Simulation summary

HSE06 hybrid DFT predicts that a copper substitutional on magnesium (site 2 of 2) in Cd₄Mg₂SeTe₅ [Pmm2, no. 25] (substituted fraction x = 1/4) has a calculated widest gap near the Fermi level of 1.555 eV and a calculated gap between filled and empty levels of 0.000 eV.

r²SCAN+rVV10 predicts that AgMg(110) on top of Zr-terminated ZrB₂(0001) has a work of separation of 2.84 J/m², a work of adhesion (at most twice the metal's surface energy) of 2.18 J/m², a contact angle of 0 degrees and a spacing of 2.65 Å.

r²SCAN+rVV10 predicts that C₂₇H₁₈Br₂ [C2, no. 5] has a formation energy of 0.1 eV per atom.

r2SCAN meta-GGA predicts that Au₁₅Ca₂Sb₂ [R-3m, no. 166] has a field gradient Vzz (Ca) of 2.14 ×10²¹ V/m², a field gradient's asymmetry (Ca) of 0.00, a quadrupole coupling size (Ca) of 2.11 MHz, a highest NQR line (Ca) of 0.452 MHz, a field gradient Vzz (Sb) of -2.19 ×10²¹ V/m² and a field gradient's asymmetry (Sb) of 0.00.

r2SCAN meta-GGA predicts that GeO₂N [P2/m, no. 10] has a r2SCAN gap without the coupling of 3.96 eV.

MACE-MPA-0 (machine-learned potential) gives Ti₅Te₄ [I4/m, no. 87] a formation energy of -0.7 eV per atom.

r2SCAN meta-GGA predicts that AlRh₆Cr₅ [Immm, no. 71] has a nearest neighbours (Rh–Al) of 2.52 Å and a nearest neighbours (Cr–Rh) of 2.56 Å.

HSE06 hybrid DFT predicts that the (100) surface of GeSiS3 [P21/c] (ending in S over Si, from the bulk band edges) has a surface electron affinity of 3.5 eV.

DFT (PBEsol) gives V₂Sr₂O₇ [C2/m, no. 12] a formation energy of -2.8 eV per atom.

r²SCAN+DMFT at 600 K with a fixed double counting gives CoMn₃Si₄ [R3, no. 146] (remark: with mostly assumed scattering) a paramagnet's electronic thermal conductivity at 600 K by DMFT of 6.3 W/(m K).

r²SCAN+U gives UPdNiO₆ [P4₂nm, no. 102] an electrons per atom (filled shells, Ni 3d) of 8.1, a band centre from the valence band top (filled shells, Ni 3d) of -2.62 eV, an electrons per atom (filled shells, Pd 4d) of 7.8, a band centre from the valence band top (filled shells, Pd 4d) of -3.68 eV, an electrons per atom (filled shells, U 6d) of 1.6 and a band centre from the valence band top (filled shells, U 6d) of -3.93 eV.

HSE06 hybrid DFT gives RhBiNaO₄ [Imma, no. 74] a calculated band gap with spin-orbit coupling of 0.00 eV.

r²SCAN+rVV10 gives Fe(110)/1L-WS₂ a unrelaxed work of separation of 1.330 J/m², a spacing of 2.186 Å, a work function of the contact of 4.978 eV and a change of vacuum level on adding the sheet of -0.396 eV.

r²SCAN+D4 predicts that C₁₈H₄F₄N₄S₄ [P-1, no. 2] has a hole mass (harmonic mean over directions) of 2.886 m_e.

r2SCAN meta-GGA gives half-Heusler NiErSb [F-43m, no. 216] a highest polar longitudinal frequency of 194 cm-1.

DD-RSH-CAM gives K on Ba's site in rock-salt BaSe [Fm-3m] (remark: further charges may be stable) a transition level above valence band (+1/-1) of 0.44 eV and a transition level below conduction band (+1/-1) of 2.99 eV.

r²SCAN shifted to the HSE06 gap+SOC gives PaScBa₂O₆ [Fm-3m, no. 225] an onset of direct absorption at 10 per μm of 6.24 eV, a direct absorption at 589 nm of 0.00 per μm and an efficiency of an ideal solar cell 0.5 μm thick by direct absorption of 0.0 %.

TASK gives PbNaCl₃ [Pm, no. 6] an electron effective mass of 0.89 electron masses.

r2SCAN meta-GGA gives Ni2In-type YbH₂ a colour CIELAB (L*) of 66, a colour CIELAB (a*) of -5, a colour CIELAB (b*) of 15 and a colour CIELAB (C*) of 16.

r2SCAN meta-GGA predicts that TiSc₅N₆ [C2/m, no. 12] has a width of hyperbolic range of 0.00 eV and a mean interband ε2 from 800 to 2500 nm of 0.99.

r2SCAN meta-GGA predicts that Au₈Mg₂Y [C2/m, no. 12] has a shear modulus of 27.7 GPa, a Young's modulus of 76.9 GPa, a Poisson ratio of 0.39, a density of 14.2 g/cm³, a hydrostatic bulk modulus of 113 GPa and a universal anisotropy index of 0.70.

Experiment gives ZnSe (F-43m) a refractive index of 2.44 (at 2300 nm). Experiment gives ZnSe (cubic, F-43m) an electronic permittivity of 5.9. r²SCAN shifted to the HSE06 gap gives ZnSe [R3m, no. 160] a refractive index at long wavelengths of 2.45, an electronic permittivity of 6.02, a refractive index at 589 nm of 2.62, a birefringence at long wavelengths of 0.012, a birefringence at 589 nm of 0.010 and an onset of direct absorption at 1 per μm of 2.49 eV.

PET-MAD-S 1.6 (machine-learned potential) gives SnAuAg₄Sb₂ [P-4m2, no. 115] a volume of 21 Å³ per atom.

r²SCAN+U predicts that Ir₂Co₃O₇ [Pmn2₁, no. 31] has a largest atomic moment of 2.59 μB, a magnetisation of 0.00 T, a size of the spin polarisation at Fermi level of 0.00 % and a lead of parallel spins over the best other order of -45.8 meV per magnetic atom.

r2SCAN meta-GGA predicts that Au₃CuSc₂ [P4mm, no. 99] has an absorption of a small sphere in water (400 to 700 nm) of 15 μm²/μm³ and an absorption of a small sphere in water (700 to 1350 nm) of 6.9 μm²/μm³.

r2SCAN meta-GGA predicts that Cd₃Sc [P6₃/mmc, no. 194] has a resistivity times mean free path along worst axis of 15.2 ×10⁻¹⁶ Ω m².

r²SCAN+rVV10 predicts that In₄Se₃(100) [Pnnm] deposited on Ge₂Sb₂Te₅(0001) [P-3m1] has a work of separation of 0.43 J/m², a shortest distance across of 2.91 Å and an interface dipole of 0.35 eV.

r2SCAN meta-GGA gives WAl₂Sr₃O₉ [P-3m1, no. 164] an elastic constant (C11) of 344 GPa, an elastic constant (C12) of 105 GPa, an elastic constant (C13) of 81.6 GPa, an elastic constant (C33) of 364 GPa, an elastic constant (C44) of 95.7 GPa and an elastic constant (C14) of 33.3 GPa.

r2SCAN meta-GGA predicts that CuAgOTe [P4/nmm, no. 129] has a field gradient Vzz (O) of -8.75 ×10²¹ V/m², a field gradient's asymmetry (O) of 0.00, a quadrupole coupling size (O) of 5.42 MHz, a highest NQR line (O) of 1.63 MHz, a field gradient Vzz (Te) of -30.8 ×10²¹ V/m² and a field gradient's asymmetry (Te) of 0.02.

DD-RSH-CAM gives an aluminum substitutional on zinc in ordered Mg₀.₂₅Zn₀.₇₅S [P-43m, no. 215] a transition level above valence band (+1/0) of 4.32 eV, a transition level below conduction band (+1/0) of 0.05 eV, a transition level above valence band (0/-1) of 4.34 eV and a transition level below conduction band (0/-1) of 0.03 eV.

r2SCAN meta-GGA predicts that SnPt₃Rh₄ [C2/m, no. 12] has a mean Bader charge (Rh) of -0.01 e, a mean Bader charge (Pt) of -0.32 e and a mean Bader charge (Sn) of 1.01 e.

r2SCAN meta-GGA predicts that Tl2RuBr2F4 [P-1] has a Curie Weiss temperature of -32 K.